Simulation summary

Within r2SCAN+U, Li$_5$NiOF$_5$ (space group P4/mmm, No. 123) is found to have a spacing between the uppermost valence band and the next one of like spin of 0.79 eV.